Task: estimate the r2SCAN+rVV10 result for CuPd(110) on Sr-ended SrSnO3(010) (orthorhombic perovskite structure).
Answer: equilibrium interfacial distance d0 2.36 Å

Task: estimate the r2SCAN+rVV10 result for Al(111) on top of SrF2(110).
Answer: equilibrium interfacial distance d0 2.56 Å

Q: What does r2SCAN+rVV10 give for Ni(001) on top of rutile-structured SiO2(110)?
A: The equilibrium interfacial distance d0 is 1.80 Å.

Q: What does r2SCAN+rVV10 give for CuAu(101) on SiC(110) (zinc blende structure)?
A: The equilibrium interfacial distance d0 is 1.95 Å.

Q: What does r2SCAN+rVV10 give for Ca(111) on top of PdCoO2(01−12)?
A: The equilibrium interfacial distance d0 is 1.30 Å.

Task: estimate the r2SCAN+rVV10 result for CuAu(101) on top of YOF(0001).
Answer: equilibrium interfacial distance d0 2.47 Å

Q: What does r2SCAN+rVV10 give for Ir(111) on Sc2Si2O7(110) (thortveitite structure)?
A: The equilibrium interfacial distance d0 is 2.13 Å.

Q: What does r2SCAN+rVV10 give for Pd(111) on Ti2N(101) (anti-rutile structure)?
A: The equilibrium interfacial distance d0 is 1.88 Å.